Compound  Symmetry  Method  Result  experimental value
Ta₂Pt₂GaAl  P4̄m2  DFT-r2SCAN  mass density 12.88 g cm⁻³; formation energy with respect to competing phases 11 meV per atom; E_coh per atom 6.35 eV/atom  -
BaHgSnTe₄  I4̄  r2SCAN+rVV10  mass density 6.05 g cm⁻³; E_coh per atom 3.07 eV/atom  -
Zr₂TiGeO₈  Cmm2  DFT-r2SCAN  mass density 5.27 g cm⁻³; formation energy with respect to competing phases 104 meV per atom; E_coh per atom 6.62 eV/atom  -
Nb2VCN2  I4mm  DFT-PBEsol  mass density 7.585 g cm⁻³; mean nearest-neighbour distance 2.092 Å; unit-cell parameter a 3.067 Å; lattice parameter c 12.88 Å; mean Nb-site bond distance (CN = 6) 2.172 Å  -
Fe2OsAs6  Pnnm  DFT-r2SCAN  mass density 8.80 g cm⁻³; formation energy with respect to competing phases 13 meV per atom; E_coh per atom 4.02 eV/atom  -
Rb₂NiAuF₆  P4/mmm  r2SCAN+U  mass density 5.66 g cm⁻³; formation energy with respect to competing phases 90 meV per atom  -
Ca₂HfO₄  Pbam  r2SCAN+rVV10  mass density 5.90 g cm⁻³; formation energy with respect to competing phases 4 meV per atom; E_coh per atom 6.80 eV/atom  -
Li2ZrTe3  C2/m  DFT-r2SCAN  mass density 5.13 g cm⁻³; formation energy with respect to competing phases 27 meV per atom; E_coh per atom 3.71 eV/atom  -
Mn₇Ga  Im3̄m  DFT-r2SCAN  mass density 6.38 g cm⁻³; E_coh per atom 3.24 eV/atom; DOS(E_F) 0.55 per eV per atom  -
Mn4SbAs3  P-6m2  DFT-r2SCAN  mass density 6.36 g cm⁻³; formation energy with respect to competing phases 27 meV per atom; E_coh per atom 3.37 eV/atom; DOS(E_F) 0.42 per eV per atom  -
PaGe₃  Pm3̄m  DFT-r2SCAN  mass density 9.68 g cm⁻³; formation energy with respect to competing phases -44 meV per atom; E_coh per atom 4.91 eV/atom; DOS(E_F) 0.64 per eV per atom  -
SbOF3  Cmc21  r2SCAN+rVV10  mass density 5.01 g cm⁻³; formation energy with respect to competing phases 3 meV per atom; E_coh per atom 3.83 eV/atom  -
KNa₂B₃O₆  Cc  DFT-r2SCAN  mass density 2.46 g cm⁻³; formation energy with respect to competing phases 16 meV per atom; E_coh per atom 5.65 eV/atom  -
CuScSe₂  P3m1  DFT-PBE  mass density 5.20 g cm⁻³; formation energy with respect to competing phases 16 meV per atom; E_coh per atom 4.32 eV/atom  CuScSe2 (trigonal, P-3): density 5.39 g/cm³ (X-ray)
CaHF  P4₂/mmc  r2SCAN+rVV10  mass density 2.53 g cm⁻³; formation energy with respect to competing phases 21 meV per atom; E_coh per atom 4.28 eV/atom  -
CsICl₂  R3̄m  r2SCAN+rVV10  mass density 4.01 g cm⁻³; E_coh per atom 2.60 eV/atom  density 3.86 g/cm³
Mn₆Ni₁₆Si₇ G-phase  -  r2SCAN+rVV10  mass density 7.32 g cm⁻³; formation energy with respect to competing phases -31 meV per atom; E_coh per atom 5.11 eV/atom; DOS(E_F) 0.60 per eV per atom  -
Na₃Cu₂OsO₆  C2/m  DFT-r2SCAN  mass density 6.08 g cm⁻³; E_coh per atom 4.32 eV/atom  -
BN  Fm-3m  DFT-PBEsol  mass density 3.899 g cm⁻³; mean nearest-neighbour distance 1.742 Å; unit-cell parameter a 3.484 Å; minimum B–neighbor distance d_min 1.742 Å  BN (cubic, F-43m): density 3.48 g/cm³ (theoretical full density)
RuO(SO₄)  C2/c  DFT-r2SCAN  mass density 4.21 g cm⁻³; formation energy with respect to competing phases -41 meV per atom; E_coh per atom 4.57 eV/atom  -
KLi₂FeO₃  Cmcm  DFT-r2SCAN  mass density 3.11 g cm⁻³; formation energy with respect to competing phases 60 meV per atom; E_coh per atom 4.27 eV/atom  -
LaOF  Fddd  DFT-PBEsol  mass density 6.16 g cm⁻³  LaOF (phase not stated): density 6.02 g/cm³
CuTi₂TaS₆  P3̄1m  r2SCAN+rVV10  mass density 5.05 g cm⁻³; formation energy with respect to competing phases 58 meV per atom; E_coh per atom 5.34 eV/atom; DOS(E_F) 0.47 per eV per atom  -
NaZnAs  P6₃/mmc  DFT-r2SCAN  mass density 4.17 g cm⁻³; formation energy with respect to competing phases -94 meV per atom; E_coh per atom 2.35 eV/atom  -